rubidium bismuth fluoride RbBiF₆ (R3̄)
functional: PBE
unit-cell volume (hexagonal axes): 460.8 Å³
number of formula units Z: 3

intermetallic NaPt₆Zn₄In (P4/mmm)
functional: r2SCAN
volume of the unit cell (12 atoms): 180.1 Å³
volume per atom: 15.01 Å³

rubidium tantalum niobium oxide Rb₂TaNbO₆ (P4mm)
functional: r2SCAN
volume of the conventional unit cell: 136.0 Å³
number of atoms in the cell: 10
volume per atom: 13.60 Å³

magnesium mercury zinc oxide MgHgZn₂O₄ (I4̄2m)
functional: r2SCAN
volume of the unit cell: 209.7 Å³
number of atoms in the cell: 16

intermetallic Mg₄YPt₂ (P4₂/mnm)
functional: PBEsol
cell volume V (Z = 2): 277.1 Å³
volume per atom: 19.79 Å³

Y₄NO₃ (Pm3̄m)
functional: PBEsol
cell volume V (8 atoms): 109.1 Å³

rubidium lead selenide Rb₂PbSe₂ (P2₁/c)
functional: r2SCAN+rVV10
unit-cell volume (20 atoms): 760.4 Å³
volume per atom: 38.02 Å³

lutetium gallium chloride LuGaCl (P3̄m1)
functional: r2SCAN+rVV10
cell volume V (6 atoms): 136.1 Å³

titanium nickel carbide Ti₆NiC₄ (Cmcm)
functional: r2SCAN
unit cell volume (44 atoms): 508.6 Å³
volume per atom: 11.56 Å³

magnesium iron chromium oxide MgFeCr₄O₈ (F4̄3m)
functional: r2SCAN
unit cell volume: 581.3 Å³
number of formula units Z: 4
volume per atom: 10.38 Å³

pavonite (AgBi₃S₅)
functional: LDA
unit cell volume (36 atoms): 836.3 Å³

NaCl-type CeN
functional: HSE06+D3
unit cell volume (Z = 4): 133.6 Å³

strontium calcium scandium oxide Sr₂CaSc₂O₆ (I4/mmm)
functional: r2SCAN
unit cell volume: 316.6 Å³
number of atoms in the cell: 22

intermetallic HfZrMn₄ (R3m)
functional: r2SCAN
volume of the unit cell (hexagonal axes): 290.0 Å³
number of atoms in the cell: 18

Gd₂SCl₄ (C2/c)
functional: PBE+U
unit cell volume (28 atoms): 684.6 Å³

indium germanide In₃Ge₂ (R3̄m)
functional: rVV10
volume of the conventional unit cell (hexagonal axes, Z = 3): 377.7 Å³

half-Heusler NbFeSb
functional: PBE+U
unit cell volume: 210.4 Å³
number of formula units Z: 4

SnGeSe₂ (Pmmm)
functional: PET-OMAD-S (machine-learned potential)
unit cell volume: 95.73 Å³
number of atoms in the cell: 4

K3WO4F (P-43m)
functional: HSE06
cell volume: 184.7 Å³
number of formula units Z: 1

calcium cobalt carbide Ca₃CoC₄ (C2/m)
functional: SevenNet-0 (machine-learned potential)
remark: doubtful: it relaxed to a cell whose proportions differ from the given one's by over 8%
unit-cell volume (Z = 2): 252.4 Å³
volume per atom: 15.78 Å³

vanadium titanium carbide VTiC (R3m)
functional: PBEsol
unit-cell volume (hexagonal axes): 105.4 Å³
number of atoms in the cell: 9
volume per atom: 11.71 Å³

lead antimonide PbSb (P4/mmm)
functional: MACE-MPA-0 (machine-learned potential)
unit cell volume: 64.51 Å³
number of atoms in the cell: 2

LaSc3As4S4 (Pm)
functional: HSE06
volume of the conventional unit cell (12 atoms): 247.5 Å³

InBPAs (Pmn21)
functional: PBEsol
volume of the unit cell (Z = 2): 149.4 Å³
volume per atom: 18.67 Å³